compound, space group, system, theory, result
anatase TiO2, I41/amd, Y on Ti's site next to a vacancy of O, DFT (r2SCAN), "association energy (Y_Ti⁰ + Va_O²⁺ → (Y_Ti-Va_O)²⁺, positive if bound) 0.07 eV"
C₄H₆S₂, No. 14, -, LMBJ, calculated VBM–CBM gap 2.72 eV